UHCl6 in P-1 by r2SCAN+rVV10 => uranium site moment 1.08 Bohr magnetons
NiBa2O4 in I4/mmm by DFT-r2SCAN => nickel site moment 0.70 Bohr magnetons
Ni(O2)F in C2221 by r2SCAN+U => nickel site moment 1.52 Bohr magnetons, oxygen site moment -0.22 Bohr magnetons, fluorine site moment 0.05 Bohr magnetons
3C-RuBaO3 by DFT-r2SCAN => ruthenium site moment 1.23 Bohr magnetons, oxygen site moment 0.19 Bohr magnetons
Fe2ScGe2 in I4/mmm by DFT-r2SCAN => iron site moment 2.72 Bohr magnetons, germanium site moment -0.05 Bohr magnetons
Cu2PuCl8 in P-1 by r2SCAN+rVV10 => copper site moment -0.57 Bohr magnetons, plutonium site moment 3.81 Bohr magnetons
PuAgNa2I6 in R3 by r2SCAN+U => plutonium site moment 4.93 Bohr magnetons
AgMgLa2 in P4/mmm by DFT-r2SCAN => lanthanum site moment 0.12 Bohr magnetons
NpFr2O3 in Cmc2_1 by r2SCAN+U => neptunium site moment 2.34 Bohr magnetons
Fe2Co in I4/mmm by DFT-r2SCAN => iron site moment 2.94 Bohr magnetons, cobalt site moment 1.95 Bohr magnetons
U2LaNa3Se6 in C2/m by r2SCAN+rVV10 => lanthanum site moment 0.06 Bohr magnetons, uranium site moment 2.65 Bohr magnetons
RbPuO5P in C2/c by DFT-r2SCAN => plutonium site moment 3.45 Bohr magnetons
VHfCa2O6 in P2_1/c by r2SCAN+U => vanadium site moment 0.80 Bohr magnetons
ZnCuLa4 in P4/mmm by DFT-r2SCAN => copper site moment -0.03 Bohr magnetons, zinc site moment -0.07 Bohr magnetons
Eu3Rh in Pnma by DFT-r2SCAN => rhodium site moment -0.30 Bohr magnetons
Cs2AgCeI6 in Fm-3m by r2SCAN+U => cerium site moment 1.03 Bohr magnetons
CuBiKCl6 in C2 by r2SCAN+rVV10 => copper site moment 0.60 Bohr magnetons
Sr6Mg2In in Fmmm by DFT-r2SCAN => indium site moment -0.06 Bohr magnetons
FrAmTe2 in R-3m by r2SCAN+rVV10 => americium site moment 6.23 Bohr magnetons, tellurium site moment -0.18 Bohr magnetons
CoFe2Y in R-3m by DFT-r2SCAN => iron site moment 2.76 Bohr magnetons
CrSiF6·4H2O in P2_1/c by r2SCAN+U+rVV10 => chromium site moment 3.17 Bohr magnetons
CuPbAg2Br6 in P1 by r2SCAN+rVV10 => copper site moment 0.42 Bohr magnetons
VNi3Te2S2 in Cmm2 by DFT-r2SCAN => vanadium site moment 0.21 Bohr magnetons, tellurium site moment 0.04 Bohr magnetons, sulfur site moment 0.04 Bohr magnetons
Cd2AuPuO6 in C2/m by DFT-r2SCAN => plutonium site moment 2.59 Bohr magnetons
Rh5MnS in P4/mmm by DFT-r2SCAN => manganese site moment 3.84 Bohr magnetons, sulfur site moment -0.04 Bohr magnetons
KFeRhCl6 in P312 by r2SCAN+U+rVV10 => iron site moment 3.61 Bohr magnetons, chlorine site moment 0.03 Bohr magnetons
Hg2LiCs3F9 in P-3m1 by DFT-r2SCAN => mercury site moment 0.16 Bohr magnetons
ZrScS in P4/nmm by DFT-r2SCAN => zirconium site moment 0.16 Bohr magnetons
Cu2NiHf3 in Cmmm by DFT-r2SCAN => copper site moment 0.04 Bohr magnetons
Be2EuK2F8 in R-3m by DFT-r2SCAN => europium site moment 6.82 Bohr magnetons
ZnNi9Fe2 in P4/mmm by DFT-r2SCAN => iron site moment 3.14 Bohr magnetons, zinc site moment -0.05 Bohr magnetons
MnCo3La4O12 in P-1 by DFT-r2SCAN => manganese site moment 2.62 Bohr magnetons